| formula | space group | functional | remark | piezoelectric strain coefficient (d14) [pC/N] | piezoelectric strain coefficient (d16) [pC/N] | piezoelectric strain coefficient (d21) [pC/N] | piezoelectric strain coefficient (d22) [pC/N] | piezoelectric strain coefficient (d23) [pC/N] | piezoelectric strain coefficient (d25) [pC/N] |
|---|---|---|---|---|---|---|---|---|---|
| S1 Se1 | C2, #5 | r²SCAN+rVV10 and r²SCAN | signs depend on the cell's orientation | -12.9 | -2.9 | 1.1 | -1.6 | -3.6 | -32.4 |